Calculated properties

PET-MAD-S 1.6 (machine-learned potential) predicts that cubic Pd6Zn2B (space group Fm-3m, #225) has a unit cell volume (Z = 4) of 506.3 Å³.
PET-OMat-S (machine-learned potential) predicts that rhombohedral Co4GeSi3 (space group R3, #146) has a unit cell volume (hexagonal axes) of 270.1 Å³, a number of formula units Z of 3 and a volume per atom of 11.26 Å³.